Calculated properties

tetragonal NbNi3Al2 (space group P4/mmm) by DFT (r2SCAN) => elastic constant C11 244 GPa, elastic constant C12 160 GPa, elastic constant C13 156 GPa, elastic constant C33 260 GPa, elastic constant C44 129 GPa, elastic constant C66 103 GPa